First-principles data

formula	symmetry	functional	result
CaAgSb	P63/mmc	r²SCAN+rVV10	first-neighbor distance r(Ag–Sb) 2.71 angstrom; first-neighbor distance r(Ca–Sb) 3.36 angstrom
monoclinic VP4O12	C2/c, no. 15	r²SCAN+U	first-neighbor distance r(P–O) 1.44 angstrom; first-neighbor distance r(V–O) 1.85 angstrom
monoclinic YCu2Se3	C2/m, no. 12	DFT (r2SCAN)	first-neighbor distance r(Cu–Se) 2.38 angstrom; first-neighbor distance r(Y–Se) 2.76 angstrom
monoclinic Y2Sc3Sb2	C2/m, no. 12	r²SCAN+rVV10	first-neighbor distance r(Sc–Sb) 2.89 angstrom; first-neighbor distance r(Y–Sb) 3.12 angstrom
hexagonal V4AgGaC2	P-6m2, no. 187	DFT (r2SCAN)	first-neighbor distance r(V–C) 1.99 angstrom; first-neighbor distance r(V–Ga) 2.69 angstrom; first-neighbor distance r(V–Ag) 2.87 angstrom
Cs3Np3SnSe8	R-3m	r²SCAN+rVV10	first-neighbor distance r(Sn–Se) 2.87 angstrom; first-neighbor distance r(Np–Se) 2.90 angstrom; first-neighbor distance r(Cs–Se) 3.59 angstrom
Ti5NbRh6	Immm	DFT (r2SCAN)	first-neighbor distance r(Ti–Rh) 2.56 angstrom; first-neighbor distance r(Ti–Nb) 2.73 angstrom
Mg2Sb	C2/m	DFT (r2SCAN)	first-neighbor distance r(Mg–Sb) 2.91 angstrom
trigonal CeCm2O6	P-3m1, no. 164	DFT (r2SCAN)	Cm–O nearest-neighbor distance 2.34 angstrom; first-neighbor distance r(Ce–O) 2.35 angstrom
Y2PdAg3	Pmm2	DFT (r2SCAN)	distance between nearest silver atoms 2.67 angstrom; first-neighbor distance r(Pd–Ag) 2.69 angstrom; first-neighbor distance r(Y–Pd) 3.01 angstrom; first-neighbor distance r(Y–Ag) 3.07 angstrom
YScRh	Pnma	DFT (r2SCAN)	first-neighbor distance r(Sc–Rh) 2.64 angstrom; first-neighbor distance r(Y–Rh) 2.93 angstrom
orthorhombic Y2CoCuGe4	Amm2, no. 38	DFT (r2SCAN)	first-neighbor distance r(Co–Ge) 2.26 angstrom; first-neighbor distance r(Cu–Ge) 2.29 angstrom; first-neighbor distance r(Y–Ge) 3.08 angstrom; first-neighbor distance r(Y–Cu) 3.09 angstrom